Simulation summary

At the r2SCAN level, Cd11Na2 [Pm-3] shows a lowest optical vibration of 29 cm⁻¹, a highest vibration at Γ, without the longitudinal shift of 165 cm⁻¹ and a frequency of Na in step with its own copies of 134 cm⁻¹.